Calculated properties

C5H8O5 (space group C2) was studied in r²SCAN+rVV10, where its conduction-band effective mass equals 9.60 mₑ.